Calculated properties

tetragonal bismuth oxybromide (space group No. 129), two-dimensional (2D) nanosheet, 3-layer-thick film
functional: r2SCAN+D3(BJ)
cleavage energy: 0.33 J m⁻²

Ni5AsTe2 (space group I4/mmm), sheet, 1 layer
functional: rVV10
cleavage energy: 0.58 J m⁻²

V2CAs2 (space group No. 166), two-dimensional (2D) nanosheet, 2-layer-thick film
functional: rVV10
cleavage energy: 0.48 J m⁻²

CdMn2Br6 (space group P-31m), sheet, 1 layer
functional: rVV10
cleavage energy: 0.26 J m⁻²

BiSF (space group No. 156), two-dimensional (2D) nanosheet, layer count 1
functional: HSE06+D3
cleavage energy: 0.24 J m⁻²

SnHf2S6 (space group No. 162), two-dimensional (2D) nanosheet, layer count 1
functional: rVV10
cleavage energy: 0.34 J m⁻²

AcSbOSe2 (space group No. 129), two-dimensional (2D) nanosheet, 2-layer-thick film
functional: r2SCAN+D3(BJ)
cleavage energy: 0.53 J m⁻²

AuSb2S2 (space group No. 11), two-dimensional (2D) nanosheet, 2-layer-thick film
functional: rVV10
cleavage energy: 0.90 J m⁻²

Sb2S2Te (space group No. 160), two-dimensional (2D) nanosheet, 2-layer-thick film
functional: SevenNet-0+D3(BJ) (machine-learned potential)
cleavage energy: 0.42 J m⁻²

W2S3Te (space group Cm), sheet, 3 layers
functional: rVV10
cleavage energy: 0.56 J m⁻²

InClBr2 (space group C2), sheet, 1 layer
functional: rVV10
cleavage energy: 0.23 J m⁻²

NiNbTe5 (space group No. 63), two-dimensional (2D) nanosheet, 2-layer-thick film
functional: r2SCAN+D3(BJ)
cleavage energy: 0.45 J m⁻²

MoZnF6 (space group No. 12), two-dimensional (2D) nanosheet, layer count 1
functional: rVV10
cleavage energy: 0.29 J m⁻²

Pt4SSe4Te3 (space group No. 6), two-dimensional (2D) nanosheet, layer count 1
functional: rVV10
cleavage energy: 0.62 J m⁻²

Mg2SrI6 (space group No. 12), two-dimensional (2D) nanosheet, layer count 1
functional: SevenNet-l3i5+D3(BJ) (machine-learned potential)
cleavage energy: 0.19 J m⁻²

lizardite-1T (Mg3H4Si2O9), two-dimensional (2D) nanosheet, layer count 1
functional: r2SCAN+D3(BJ)
cleavage energy: 0.63 J m⁻²

Bi2OS2 (space group No. 12), two-dimensional (2D) nanosheet, 2-layer-thick film
functional: rVV10
cleavage energy: 0.54 J m⁻²

RhTeBr (space group No. 156), two-dimensional (2D) nanosheet, layer count 1
functional: r2SCAN+D3(BJ)
cleavage energy: 0.33 J m⁻²

Zr2S3Se (space group C2/m), sheet, 2 layers
functional: PET-OMat-S+D3(BJ) (machine-learned potential)
cleavage energy: 0.39 J m⁻²

TaZr2Te6 (space group No. 12), two-dimensional (2D) nanosheet, 2-layer-thick film
functional: r2SCAN+D3(BJ)
cleavage energy: 0.42 J m⁻²

SrGe2As2 (space group No. 166), two-dimensional (2D) nanosheet, 3-layer-thick film
functional: rev-vdW-DF2
cleavage energy: 0.76 J m⁻²

GaAlSe3 (space group C2/m), sheet, 2 layers
functional: MACE-MPA-0+D3(BJ) (machine-learned potential)
cleavage energy: 0.34 J m⁻²

BiTe2Br4 (space group No. 2), two-dimensional (2D) nanosheet, layer count 1
functional: r2SCAN+rVV10
cleavage energy: 0.30 J m⁻²

Sn2SSe (space group Pmc21), sheet, 1 layer
functional: LDA
cleavage energy: 0.47 J m⁻²

CaS2O6 (space group R3), sheet, 2 layers
functional: HSE06+D3
cleavage energy: 0.11 J m⁻²